Task: estimate the revPBE result for WP (tungsten phosphide) [P-6m2, no. 187].
Answer: cell volume V (2 atoms) 29.70 Å³

Q: What does PBE give for B2 nickel monosilicide?
A: The cell volume V is 22.85 Å³ and the number of atoms in the cell is 2.

Task: estimate the PBE result for TaRhPt$_2$ [Pmmn, no. 59].
Answer: cell volume V (Z = 2) 124.1 Å³

Q: What does PBEsol give for BaInO$_2$I [Cmcm, no. 63]?
A: The cell volume V (20 atoms) is 503.3 Å³ and the volume per atom is 25.17 Å³.

Q: What does PET-MAD-S 1.6 (machine-learned potential) give for Ti$_2$NbVN$_4$ [C2/m, no. 12]?
A: The cell volume V (Z = 2) is 153.8 Å³ and the volume per atom is 9.614 Å³.

Q: What does PET-OMat-S (machine-learned potential) give for ordered Pd$_2$Ge$_{0.5}$Si$_{0.5}$ [P-6m2, no. 187]?
A: The cell volume V (6 atoms) is 89.25 Å³.

Q: What does r2SCANh give for PbMg$_7$Hg$_4$Zn$_4$S$_{16}$ [I-4, no. 82]?
A: The cell volume V is 1482 Å³ and the number of atoms in the cell is 64.

Q: What does r2SCAN give for FePdSi [P4/nmm, no. 129]?
A: The cell volume V (Z = 2) is 78.00 Å³.